Simulation summary

With r2SCAN, we obtain for Co8Ir (I4/mmm) a reflectivity at the dip wavelength of 57 %.
Calculations on Ca4RuGa (C2/c) with r2SCAN yield an absolute value of eQV_zz/h at the gallium nucleus of 17.9 MHz and a highest ν_NQR(Ga) of 9.11 MHz.
Calculations on Zr₇TaHg₈ intermetallic (No. 12) (far configuration) with r2SCAN (remark: doubtful: the cell, or its vacuum, may be too small for this result) yield an E_int of the pair (< 0 for attraction) of -0.027 eV.
Calculations on C9H16N2O3 (P-1) with r2SCAN+rVV10 yield a B0 of 15 GPa.
Calculations on K₂GeTeS₂ (No. 12) with HSE06 yield a calculated minimum vertical gap between the valence and conduction bands of 2.43 eV, a calculated Eg (with SOC) of 2.12 eV and a calculated smallest direct gap including spin–orbit coupling (SOC) of 2.29 eV.
With r2SCAN, we obtain for a slab model of the (001) surface of NbGe (niobium germanide) (~10 Å thick, outermost Nb replaced by Ti) a density of states N(E) averaged over approximately EF ± 0.2 eV of 0.574 states/eV per atom.
Calculations on Lu₂Sc₃Ga₂N₇ (lutetium scandium gallium nitride) (No. 107) with PBEsol yield a volume per atom of 11.4 A^3/atom.
Calculations on MgZrN₂ (magnesium zirconium nitride) (No. 166) with LDA yield a volume per atom of 11.0 A^3/atom.
In the lab, Mn0.5Zn0.5Fe2O4 (alloy, spinel, Fd-3m) shows a saturation moment per atom of 1 μB. With r2SCAN+U, we obtain for ZnMnFe₄O₈ (zinc manganese iron oxide) (No. 216) a magnetization M of 1.07 μB per atom.
With r2SCAN+rVV10, we obtain for KPuBr₅ (potassium plutonium bromide) (No. 15) a volume per atom of 34.6 A^3/atom.
Calculations on Sr3AgSbO6 (R-3c) (at 300 K) with r2SCAN yield a κL ∥ a (within one 100 nm grain) of 1.6 W m-1 K-1, a grain-interior phonon thermal conductivity parallel to b at 100 nm grain size of 1.6 W m-1 K-1 and an intragranular κ_lat along the c axis (grain size 100 nm) of 2.4 W m-1 K-1.
With r2SCAN+rVV10, we obtain for the 119Sn Mössbauer effect in BaPt₂SnBi intermetallic (No. 11) a Sn isomer shift relative to CaSnO₃ or SnO₂ of 1.77 mm/s, a Mössbauer quadrupole splitting of tin of 0.79 mm/s, an electric field gradient Vzz at Sn of -9.35 ×10²¹ V/m² and a Sn-site field-gradient asymmetry parameter of 0.29.
Calculations on C6Cl4S6Os2 (C2/m) (at 2 GPa) with HSE06 yield a calculated bandgap of 2.49 eV.
Calculations on Li₄Sr₃Ge₂N₆ (No. 12) with DD-r2SCANH yield a calculated bandgap of 4.12 eV.
With r2SCAN, we obtain for IrZn₅ intermetallic (No. 65) a C11 of 187 GPa, a C12 of 98.1 GPa, a C13 of 117 GPa, a C22 of 169 GPa, a C23 of 122 GPa and a C33 of 165 GPa.
With r2SCAN, we obtain for Ca2MgAu2In3 (Cm) a volume per atom of 23.6 A^3/atom.
With r2SCAN, we obtain for Rb₂ScSi₄O₁₀F (No. 87) (300 K) a median vg (heat carriers) of 2.2 km s⁻¹.
Calculations on Li on Cd's site in Cd5OS4 (I-4m2) (site 4e at 0 0 0.22, in the growth that favours it most) with r2SCAN with HSE06 band edges (remark: further charges may be stable) yield a defect formation energy at the valence band maximum (q = 0) of 1.74 eV and a defect formation energy at the valence band maximum (q = -1) of 2.42 eV.
Calculations on Mg2Sn2AsP3 (C2) with r2SCAN yield a nc of 2.870, a nb of 2.874 and a RI for light linearly polarised in the direction θ = 64° (from z), φ = 0° (from x) of 2.976.
Calculations on a (110) slab of Hf₂Zn₂Ga intermetallic (No. 65) (4.0 Å thick film) with r2SCAN yield an average nearest-neighbor distance of 2.737 Å, a vertical distance between the film's topmost and bottommost nuclei of 3.135 Å and a minimum distance between any two atoms of 2.706 Å.
With r2SCAN+rVV10, we obtain for I4/mmm In(110) on R-3m PdCoO2(0001), fit 2 a W_sep of 3.68 J m-2, a shortest nearest-neighbor distance across the interface of 2.57 Å and a Φ(film) − Φ(substrate) of -0.336 eV.
Calculations on In₄SnSe₇ (indium tin selenide) (No. 31) with r2SCAN with spin–orbit coupling yield a spin-splitting energy ΔE (VB) of 34 meV, a valence-band spin-splitting constant of 0.13 eV Å and a spin splitting ΔCB of 14 meV.
Calculations on Ba2ZnPN (P21/m) with r2SCAN+rVV10 yield a mean atoms-in-molecules (AIM) basin volume for Ba of 27.4 Å^3, a mean atoms-in-molecules (AIM) basin volume for Zn of 15.9 Å^3, a mean atoms-in-molecules (AIM) basin volume for P of 34.6 Å^3 and a mean atoms-in-molecules (AIM) basin volume for N of 18.0 Å^3.
With r2SCAN+rVV10, we obtain for (NH3OH)3PO4 (R3c) a mean atoms-in-molecules (AIM) basin volume for N of 11.7 Å^3, a mean atoms-in-molecules (AIM) basin volume for H of 2.1 Å^3, a mean atoms-in-molecules (AIM) basin volume for P of 2.9 Å^3 and a mean atoms-in-molecules (AIM) basin volume for O of 16.1 Å^3.